First-principles data

Formula, Space group, Theory, Result
Rb3AuSe2, R-3c, "the study of doping limits (r2SCAN+rVV10, against HSE06's band edges)", p-type dopability limit above the valence band edge -0.04 eV; n-type dopability limit below the conduction-band minimum (CBM) 0.27 eV
Sb2AsSe2, C2/m, "the study of doping limits (r2SCAN+rVV10, against HSE06's band edges)", p-type dopability limit above the valence band edge -0.27 eV